| Formula | Symmetry | Theory | Result | measured |
|---|---|---|---|---|
| ZnInAlTeSe3 | P1 | r2SCAN+rVV10 and r2SCAN | strongest Raman line 130 cm-1; strongest Raman line percent of area 52; strongest Raman line efficiency 5000 ×10⁻⁹ per cm per sr; total Raman efficiency 9700 ×10⁻⁹ per cm per sr; mean electronic permittivity 6.83 | - |
| BeO | P4<sub>2</sub>/mnm | r²SCAN | strongest Raman line 520 cm-1; strongest Raman line percent of area 50; strongest Raman line efficiency 11 ×10⁻⁹ per cm per sr; total Raman efficiency 21 ×10⁻⁹ per cm per sr; mean electronic permittivity 2.88 | BeO (alpha, P63mc): electronic permittivity 3 (300 K, approximate) |
| GaAl3O6 | R-3 | r²SCAN | strongest Raman line 743 cm-1; strongest Raman line percent of area 21; strongest Raman line efficiency 6.5 ×10⁻⁹ per cm per sr; total Raman efficiency 30 ×10⁻⁹ per cm per sr; mean electronic permittivity 3.28 | - |
| TlNO2 | P3121 | r²SCAN | strongest Raman line 216 cm-1; strongest Raman line percent of area 21; strongest Raman line efficiency 500 ×10⁻⁹ per cm per sr; total Raman efficiency 2400 ×10⁻⁹ per cm per sr; mean electronic permittivity 4.10 | - |
| BaBiO<sub>2</sub>(NO<sub>3</sub>) | Cm | r²SCAN | strongest Raman line 158 cm-1; strongest Raman line percent of area 11; strongest Raman line efficiency 110 ×10⁻⁹ per cm per sr; total Raman efficiency 1000 ×10⁻⁹ per cm per sr; mean electronic permittivity 3.38 | - |
| MoSeS | P-3m1 | r2SCAN+rVV10 and r2SCAN | strongest Raman line 297 cm-1; strongest Raman line percent of area 63; strongest Raman line efficiency 3200 ×10⁻⁹ per cm per sr; total Raman efficiency 5000 ×10⁻⁹ per cm per sr; mean electronic permittivity 12.34 | - |
| AuGa<sub>2</sub> | Fm-3m | r²SCAN | strongest Raman line 135 cm-1 | - |